compound & space group & system & functional & remark & binding energy (positive if they attract) (Be_Ga(-1) + v_Ga(-2) → Be_Ga–v_Ga(-3)) [eV] \\
\hline
β-Ga2O3 & C2/m & Ga vacancy complexed with Be incorporated on the Ga sublattice & r2SCAN & Be_Ga–v_Ga can rearrange into a lower defect; the host may rearrange around v_Ga(-2); v_Ga can rearrange into a lower defect & -0.38 \\